## Ta5Al3B (space group P6_3/mcm, hexagonal)
r2SCAN results
bulk modulus: 195 GPa

## CuBO2 (space group I-42d, tetragonal), 300 K
r2SCAN results
frequency below which heat is carried in 100 nm grains (50%): 258 cm-1
frequency below which heat is carried in 100 nm grains (90%): 615 cm-1

## ErWC2 (space group Pnma)
r2SCAN results
bulk modulus: 224 GPa

## Sr4GeN4 (space group P2_1/c, monoclinic), 300 K
r2SCAN results
lattice thermal conductivity (a): 2.3 W/(m K)
lattice thermal conductivity (b): 1.6 W/(m K)
lattice thermal conductivity (c): 1.6 W/(m K)

## Y2Rh3Al5 (space group Cmc21)
r2SCAN results
electrons per atom (filled shells, Y 4d): 2.1
band centre from the Fermi level (filled shells, Y 4d): -2.60 eV
electrons per atom (filled shells, Rh 4d): 8.5
band centre from the Fermi level (filled shells, Rh 4d): -2.75 eV
electrons per atom (filled shells, Al 3p): 2.0
band centre from the Fermi level (filled shells, Al 3p): -3.09 eV

## CoPd4Ni2Cu (space group P4mm, tetragonal)
PBEsol results
elastic constant C13: 176.9 GPa
elastic constant C33: 253.1 GPa
elastic constant C44: 118.8 GPa
largest spin moment on one atom: 1.984 μB
Poisson's ratio (Hill average): 0.325
longitudinal speed of sound in a polycrystal: 5.367 km/s

## Mg3Nb2O8 (space group C2/m, monoclinic)
r2SCAN results
electronic permittivity: 3.46
ionic permittivity: 5.07
refractive index: 1.86
birefringence: 0.045
reflectance below the gap: 0.090
electronic polarisability: 16.5 Å³ per formula unit

## BiMnWO6 (space group Cc, monoclinic), 600 K
r2SCAN+U results
frequency below which heat is carried in 100 nm grains (50%): 51 cm-1
frequency below which heat is carried in 100 nm grains (90%): 326 cm-1

## SrPdCuSb2 (space group P4/nmm, tetragonal)
r2SCAN results
remark: metallic, and in good metals electrons carry most of the heat
bulk over shear modulus: 3.50
longitudinal sound speed: 3.76 km/s
transverse sound speed: 1.71 km/s
mean sound speed: 1.93 km/s
Debye temperature: 202 K
minimum lattice thermal conductivity: 0.49 W/(m K)

## Y2Fe15Ga2 (space group R-3m, rhombohedral)
r2SCAN results
density: 7.20 g/cm³
energy above competing phases: 140 meV/atom
cohesive energy: 4.44 eV/atom
states at Fermi level: 0.59 per eV per atom

## Yb4YO(BO3)3 (space group Cm, monoclinic)
r2SCAN results
computed least direct gap: 0.09 eV
computed band gap with spin-orbit coupling: 0.00 eV

## Ti2NbRh (space group P4/mmm, tetragonal)
r2SCAN results
states at the Fermi level per eV per atom of its element (Ti 3d): 1.05
states at the Fermi level per eV per atom of its element (Nb 4d): 0.91
states at the Fermi level per eV per atom of its element (Rh 4d): 0.45

## Pm-3m Sr3BiN (110) covered by Imma BaAg2 (112)
r2SCAN+rVV10 results
remark: this method failed a lab check: work of separation
work of separation: 0.996 J/m²

## ZrW2O8 (space group C2/m)
r2SCAN+rVV10 results
rms displacement along one axis at 0 K (Zr): 0.036 Å
rms displacement along one axis at 0 K (W): 0.031 Å
rms displacement along one axis at 0 K (O): 0.062 Å

## Co2CrTi3(PO4)6 (space group R3, rhombohedral)
HSE06 results
sizes of the largest moments within atomic spheres (Co): 2.70 μB
sizes of the largest moments within atomic spheres (Cr): 2.42 μB
sizes of the largest moments within atomic spheres (Ti): 0.69 μB

## CaAg2Ga2 (space group P4/nmm, tetragonal)
r2SCAN results
mean Bader charge (Ca): 1.43 e
mean Bader charge (Ag): -0.66 e
mean Bader charge (Ga): -0.05 e

## K2TlTiCl6 (space group P-1, triclinic)
HSE06 results
computed least direct gap: 2.81 eV
computed band gap with spin-orbit coupling: 2.67 eV

## Zr3TiBi2 (space group Immm, orthorhombic), (1 0 1) face, outermost layer half a layer of Ti, subsurface Zr
r2SCAN results
surface energy: 1.4 J/m²

## MoNiIr2 (space group Pmmn)
r2SCAN results
plasma frequency: 3.79 eV
rms Fermi velocity: 3.42 ×10⁵ m/s
resistivity times mean free path: 13.2 ×10⁻¹⁶ Ω m²
lowest plasma frequency: 3.10 eV
highest plasma frequency: 4.46 eV
resistivity times mean free path along best axis: 9.40 ×10⁻¹⁶ Ω m²

## Ac(OH)S (space group P3m1, trigonal)
r2SCAN shifted to the HSE06 gap results
onset of direct absorption at 1 per μm: 3.02 eV
computed onset above band gap: 0.03 eV
onset of direct absorption at 10 per μm: 4.31 eV
direct absorption at 589 nm: 0.00 per μm
efficiency of an ideal solar cell 0.5 μm thick by direct absorption: 4.1 %

## NiPd5 (space group C2/m, monoclinic), in the PtPd5 lattice
r2SCAN results
largest spin moment on one atom: 1.154 μB

## CaTeO4 (space group P2_1/c, monoclinic)
r2SCAN results
elastic constant (C11): 161 GPa
elastic constant (C12): 85.7 GPa
elastic constant (C13): 69.6 GPa
elastic constant (C22): 203 GPa
elastic constant (C23): 95.2 GPa
elastic constant (C33): 280 GPa

## P4_2/mnm RuIn3 (101) covered by C2/c Cu6Sn5 (100)
r2SCAN+rVV10 results
shortest distance across: 2.51 Å
interface dipole: 0.68 eV

## Mg2Mo3O8 (space group P63mc), interstitial O, in the growth that favours it most
r2SCAN with HSE06 band edges results
remark: further charges may be stable
formation energy with Fermi level in mid gap: 3.71 eV

## BaLaAuTeSe2 (space group Cmcm)
HSE06 results
electronic permittivity: 6.92
refractive index: 2.63
birefringence: 0.230
reflectance below the gap: 0.202
electronic polarisability: 29.3 Å³ per formula unit

## Sr2MnTiO6 (space group P4/mmm), at 600 K
r2SCAN+U results
frequency below which heat is carried in 100 nm grains (50%): 179 cm-1
frequency below which heat is carried in 100 nm grains (90%): 388 cm-1

## Na2CeMnSe4 (space group P2/m, monoclinic)
r2SCAN results
volume: 25 Å³ per atom

## SrYScTe4 (space group P2/m, monoclinic), (1 0 0) face, outermost layer half a layer of Sc, subsurface Te, from the bulk band edges
r2SCAN+rVV10 results
surface ionization energy: 4.1 eV

## Co2CuGe3 (space group Pnma, orthorhombic)
r2SCAN results
density: 8.21 g/cm³
energy above competing phases: 58 meV/atom
cohesive energy: 4.18 eV/atom
states at Fermi level: 0.32 per eV per atom

## TiNbC2 (space group R3m, rhombohedral)
PBEsol results
lowest optical phonon at the zone centre (negative if imaginary): 201.7 cm⁻¹

## NiPtZnIn (space group F-43m, cubic)
r2SCAN results
absorption of a small sphere in water (400 to 700 nm): 22 μm²/μm³
absorption of a small sphere in water (700 to 1350 nm): 7.4 μm²/μm³

## V2MoF8 (space group C2/m, monoclinic), 600 K
r2SCAN+U results
cubic forces at classical thermal displacements percent of harmonic: 28
four phonon percent of heat carrying phonons scattering: 17
tunnelling percent of conductivity: 21